compound; symmetry; method; result
Cu9Mn3Nd2P7; P-6; r²SCAN; "Bader partial charge averaged over Nd sites 1.62 e; Bader partial charge averaged over Mn sites 0.99 e; Bader partial charge averaged over Cu sites 0.18 e; Bader partial charge averaged over P sites -1.12 e"
K6Na2MnW6O24·12H2O; R-3m; r2SCAN+U; "Bader partial charge averaged over K sites 0.89 e; Bader partial charge averaged over Na sites 0.90 e; Bader partial charge averaged over Mn sites 2.01 e; Bader partial charge averaged over W sites 3.12 e; Bader partial charge averaged over O sites -1.18 e; Bader partial charge averaged over H sites 0.62 e"
Mo4Nb2V5; P-1; r²SCAN; "Bader partial charge averaged over Nb sites 0.09 e; Bader partial charge averaged over V sites 0.35 e; Bader partial charge averaged over Mo sites -0.49 e"
YAgIn5; P4/mmm; r²SCAN; "Bader partial charge averaged over Y sites 1.49 e; Bader partial charge averaged over Ag sites -0.52 e; Bader partial charge averaged over In sites -0.19 e"
CdF6KZn; P312; r²SCAN; "Bader partial charge averaged over K sites 0.92 e; Bader partial charge averaged over Cd sites 1.54 e; Bader partial charge averaged over Zn sites 1.68 e; Bader partial charge averaged over F sites -0.69 e"
SrUHfS6; P-31c; r2SCAN+rVV10; "Bader partial charge averaged over Sr sites 1.60 e; Bader partial charge averaged over U sites 2.20 e; Bader partial charge averaged over Hf sites 2.25 e; Bader partial charge averaged over S sites -1.01 e"
Al2Au2Ca; P4/nmm; r²SCAN; "Bader partial charge averaged over Ca sites 1.44 e; Bader partial charge averaged over Au sites -2.36 e; Bader partial charge averaged over Al sites 1.64 e"
As2Hf6Pt; P-62m; r²SCAN; "Bader partial charge averaged over Hf sites 1.06 e; Bader partial charge averaged over Pt sites -2.60 e; Bader partial charge averaged over As sites -1.88 e"
Br2ClCu2Tl; Cmcm; r2SCAN+rVV10; "Bader partial charge averaged over Tl sites 0.73 e; Bader partial charge averaged over Cu sites 0.53 e; Bader partial charge averaged over Br sites -0.56 e; Bader partial charge averaged over Cl sites -0.65 e"
Mo2Nb6Ta; C2/m; r²SCAN; "Bader partial charge averaged over Ta sites 0.23 e; Bader partial charge averaged over Nb sites 0.19 e; Bader partial charge averaged over Mo sites -0.70 e"
AgNbPd2; P4/mmm; r²SCAN; "Bader partial charge averaged over Nb sites 1.08 e; Bader partial charge averaged over Pd sites -0.56 e; Bader partial charge averaged over Ag sites 0.05 e"
Gd2Zn(SO4)2(TeO3)2; P-1; r²SCAN; "Bader partial charge averaged over Gd sites 2.29 e; Bader partial charge averaged over Zn sites 1.42 e; Bader partial charge averaged over Te sites 2.41 e; Bader partial charge averaged over S sites 4.09 e; Bader partial charge averaged over O sites -1.36 e"
Br9Cs3La2; R-3c; r2SCAN+rVV10; "Bader partial charge averaged over Cs sites 0.87 e; Bader partial charge averaged over La sites 1.98 e; Bader partial charge averaged over Br sites -0.73 e"
Mg3Pt2Sn; Pmc21; r²SCAN; "Bader partial charge averaged over Mg sites 1.56 e; Bader partial charge averaged over Pt sites -2.54 e; Bader partial charge averaged over Sn sites 0.38 e"
ScCrRu2C; P4/mmm; r²SCAN; "Bader partial charge averaged over Sc sites 1.56 e; Bader partial charge averaged over Cr sites 0.73 e; Bader partial charge averaged over Ru sites -0.49 e; Bader partial charge averaged over C sites -1.32 e"
Mg2RuGe2; C2/m; r²SCAN; "Bader partial charge averaged over Mg sites 1.59 e; Bader partial charge averaged over Ru sites -1.18 e; Bader partial charge averaged over Ge sites -1.00 e"